Computed values

According to DFT (LDA), Al2 Ga1 N4 Sc1 (R-3m) has a conduction-band effective mass of 0.46 m_e.

At the r2SCAN+rVV10 level, As1 I1 Mg2 (P-3m1) shows a conduction-band effective mass of 0.53 m_e.

According to DFT (r2SCAN), Al3 As2 P1 (P3m1) ((10-10) biaxial strain, ε = +2%) has a conduction-band effective mass of 0.34 m_e.

According to r2SCAN+D4, Mo1 Se4 Te2 W2 (Amm2) has a conduction-band effective mass of 0.76 m_e.

According to DFT-PBEsol, Cu1 Li2 Sb1 (F-43m) (+2% uniaxial deformation along [111], cell otherwise fixed) has a conduction-band effective mass of 0.47 m_e.

According to DFT-PBE, lanthanum oxytelluride (I4/mmm) ((001) biaxial strain, ε = +4.5%) (remark: doubtful) has a conduction-band effective mass of 1.79 m_e.

According to SCAN, Cu2O (Pn-3m) has a conduction-band effective mass of 0.93 m_e. Experimentally, Cu2O (Pn-3m) has an electron mass of 0.99 m_e (cuprite, polaron mass, uncorrected).

At the DFT (r2SCAN) level, cuprite-type silver oxide shows a conduction-band effective mass of 0.53 m_e. In the lab, Ag2O (Pn-3m) shows an electron mass of 0.7 m_e.

At the DFT-PBEsol level, β-strontium cyanamide ((0001) biaxial strain, ε = +0.8%) shows a conduction-band effective mass of 0.58 m_e.

According to DFT-PBEsol, antiperovskite potassium auride oxide has a conduction-band effective mass of 0.34 m_e.

At the DFT-PBEsol level, titanium dioxide(B) ((001) biaxial strain, ε = -3%) shows a conduction-band effective mass of 1.70 m_e. Measurements on unstrained TiO2 (anatase, I41/amd) find an electron mass of 1 m_e (single crystal).

At the DFT-PBEsol level, Mg1 O3 Zn2 (I-4m2) shows a conduction-band effective mass of 0.22 m_e.

At the DFT (LDA) level, rhombohedral BaTiO3 (R3m) (+1.5% uniaxial strain along [0001]) shows a conduction-band effective mass of 0.86 m_e. Experiment gives unstrained BaTiO3 (phase not stated) an electron mass of 10 m_e (smallest effective mass, slightly oxygen-deficient).

At the DFT-PBEsol level, BN (F-43m) (+0.5% biaxial strain in the (111) plane) shows a conduction-band effective mass of 0.38 m_e.

At the revPBE level, thallium chloride (F-43m) shows a conduction-band effective mass of 0.74 m_e. Measurements on TlCl (Pm-3m) find an electron mass of 0.56 m_e (polaron mass, low temperature, cyclotron resonance).

According to PW91, Na4Zn4SiCSe2 (I4mm) has a conduction-band effective mass of 0.89 m_e.